When a free-standing 2D crystal of ordered Sn0.5Ge0.5S [Pmc2_1] (1 layer) is calculated with rVV10, the cleaving energy is 0.6 J/m2.